Computed values

film of hexagonal Al5C3N(0001) on tetragonal AgInS2(101) / r²SCAN+rVV10 / work of separation: 0.614 J/m² / shortest distance across: 2.26 Å / interface dipole: -0.920 eV
Cmcm ZrSi2(010) on C2/m Ni3Sn4(100) / r²SCAN+rVV10 / work of separation: 3.03 J/m² / shortest distance across: 2.23 Å / contact potential: 0.73 eV
film of NaCl-type PaN(111) on cubic ScAl3(111) / r²SCAN+rVV10 / work of separation: 2.98 J/m² / shortest distance across: 1.92 Å / contact potential: 0.95 eV
film of CaF2-type NiSi2(110) on triclinic In4Sn3O12(100) / r²SCAN+rVV10 (remark: this method failed a lab check: work of separation) / work of separation: 1.34 J/m²
film of body-centered cubic V(100) on TaN(10-10) [P-6m2] / r²SCAN+rVV10 / work of separation: 4.88 J/m² / shortest distance across: 1.90 Å / contact potential: -1.40 eV
film of hexagonal TaSi2(0001) on tetragonal InGaAs2(100) [zincblende (110)] / r²SCAN+rVV10 (remark: this method failed a lab check: work of separation) / work of separation: 1.59 J/m²
film of cubic SrPd2(100) on fcc Cu(100), coincidence cell 3 / r²SCAN+rVV10 / work of separation: 2.46 J/m² / shortest distance across: 2.46 Å / contact potential: -0.678 eV
Fm-3m NaI(100) on P-3m1 SrMg2N2(0001) / r²SCAN+rVV10 / work of separation: 0.297 J/m² / shortest distance across: 2.76 Å / interface dipole: 0.294 eV
film of cubic Laves phase YRh2(111) on trigonal La2O3(0001) / r²SCAN+rVV10 (remark: this method failed a lab check: work of separation) / work of separation: 1.61 J/m²
film of rhombohedral Ga3PO7(11-20) on cubic CdTe(110) / r²SCAN+rVV10 / work of separation: 0.92 J/m² / shortest distance across: 2.10 Å / interface dipole: 0.39 eV
film of orthorhombic Nb3B4(001) on tetragonal Mo5Si3(110), coincidence cell 4 / r²SCAN+rVV10 / work of separation: 4.38 J/m² / shortest distance across: 2.41 Å / contact potential: -0.323 eV
Fm-3m TaC(100) on P63/mmc Re(10-10) / r²SCAN+rVV10 / work of separation: 3.79 J/m² / shortest distance across: 2.18 Å / contact potential: -1.15 eV
film of rhombohedral Ni3Se2(01-12) on cubic ScB12(110) / r²SCAN+rVV10 / work of separation: 2.02 J/m² / shortest distance across: 1.93 Å / contact potential: 0.99 eV
film of face-centered cubic Pd(100) on cubic SrS(100) / r²SCAN+rVV10 (remark: this method failed a lab check: work of separation) / work of separation: 1.53 J/m²
film of cubic FeCo(110) on orthorhombic CaZrO3(100), coincidence cell 2 / r²SCAN+rVV10 (remark: this method failed a lab check: work of separation) / work of separation: 1.62 J/m²
film of rhombohedral LaAlO3(10-14) on monoclinic Nb2O5(100) / r²SCAN+rVV10 / work of separation: 1.23 J/m² / shortest distance across: 1.88 Å / interface dipole: -1.12 eV
TiAl(101) on WO3(010) (monoclinic tungsten trioxide structure) / r²SCAN+rVV10 (remark: this method failed its lab check) / work of separation: 2.60 J/m² / work of adhesion (at most twice the metal's surface energy): 2.60 J/m² / contact angle: 74 degrees
film of hexagonal MoTe2(0001) on cubic GeTe(100) / r²SCAN+rVV10 / work of separation: 0.38 J/m² / shortest distance across: 3.80 Å / interface dipole: 0.00 eV
film of CsCl-type HoRh(100) on orthorhombic antiperovskite Ba3GeO(010) / r²SCAN+rVV10 (remark: this method failed a lab check: work of separation) / work of separation: 1.56 J/m²
film of tetragonal Nb4O5(100) on orthorhombic Sc2Te3(001) / r²SCAN+rVV10 (remark: this method failed a lab check: work of separation) / work of separation: 1.55 J/m²
R-3m RbTmO2(0001) on P63/mmc MoTe2(0001) / r²SCAN+rVV10 / work of separation: 0.298 J/m² / shortest distance across: 3.98 Å / interface dipole: -2.59 eV
film of hexagonal GaN(11-20) on chalcopyrite AgGaTe2(101) / r²SCAN+rVV10 / work of separation: 0.672 J/m² / shortest distance across: 2.20 Å / interface dipole: 0.232 eV
Sb(0001) on LaInO3(100) (orthorhombic perovskite structure) / r²SCAN+rVV10 (remark: this method failed a lab check: a work of adhesion's change between two substrates) / work of separation: 0.57 J/m² / work of adhesion (at most twice the metal's surface energy): 0.57 J/m²
Rh(001) in contact with zircon-structured ZrSiO4(100) / r²SCAN+rVV10 (remark: this method failed a lab check: a work of adhesion's change between two substrates) / work of separation: 1.25 J/m² / work of adhesion (at most twice the metal's surface energy): 1.25 J/m² / contact angle: 126 degrees
film of cubic Ir(100) on hexagonal Co(10-10) / r²SCAN+rVV10 / work of separation: 5.22 J/m² / shortest distance across: 2.33 Å / contact potential: 0.889 eV
P42/mnm MgF2(100) on F-43m GaAs(100) / r²SCAN+rVV10 / work of separation: 0.206 J/m² / shortest distance across: 2.33 Å / interface dipole: -0.00658 eV
Ru(0001) in contact with K-ended cubic perovskite-structured KMgF3(001) / r²SCAN+rVV10 (remark: this method failed a lab check: a work of adhesion's change between two substrates) / work of separation: 0.34 J/m² / work of adhesion (at most twice the metal's surface energy): 0.34 J/m² / contact angle: 154 degrees
film of tetragonal Ti2N(210) on rhombohedral CuAlO2(01-12) / r²SCAN+rVV10 (remark: this method failed a lab check: work of separation) / work of separation: 2.18 J/m²
Pnma NiSi(001) on Pnna GeAsSe(001) / r²SCAN+rVV10 (remark: this method failed a lab check: work of separation) / work of separation: 0.88 J/m²
film of cubic BAs(110) on cubic ZnGa2O4(110) / r²SCAN+rVV10 / work of separation: 1.88 J/m² / shortest distance across: 1.41 Å / interface dipole: 0.169 eV
F-43m CdS(110) on Pnma ScAlO3(100) / r²SCAN+rVV10 / work of separation: 0.693 J/m² / shortest distance across: 2.18 Å / interface dipole: 0.752 eV
film of face-centered cubic Pt(111) on trigonal SrMg2As2(0001) / r²SCAN+rVV10 (remark: this method failed a lab check: work of separation) / work of separation: 2.22 J/m²